When orthorhombic V2SSe3 (Pmn21) (+1.5% biaxial strain parallel to (001)) is calculated with PBEsol+DMFT, the electronic specific heat coefficient is 34.938 mJ/(mol K²).
We ran r2SCAN on orthorhombic Sc2RhPtGa4 (Amm2) and found that its energy above the hull (EAH) is 18 meV per atom, its energy of cohesion is 4.70 eV per atom, its N(EF) is 0.50 per eV per atom, its unenhanced Sommerfeld coefficient γ is 9.44 mJ/(mol K²), its crystallographic density Dx is 8.29 g/cm³ and its formation energy with SOC is -0.878 eV per atom.
When RhPdCuSn (F-43m) is calculated with r2SCAN, the energy above the hull (EAH) is 22 meV per atom, the energy of cohesion is 4.53 eV per atom, the N(EF) is 0.58 per eV per atom, the unenhanced Sommerfeld coefficient γ is 5.48 mJ/(mol K²), the crystallographic density Dx is 10.87 g/cm³ and the formation energy with SOC is -0.355 eV per atom.
We ran r2SCAN on monoclinic La12Ru2Pt5 (C2/m) and found that its energy above the hull (EAH) is 48 meV per atom, its energy of cohesion is 5.40 eV per atom, its N(EF) is 0.86 per eV per atom, its unenhanced Sommerfeld coefficient γ is 38.8 mJ/(mol K²), its crystallographic density Dx is 8.06 g/cm³ and its formation energy with SOC is -0.744 eV per atom.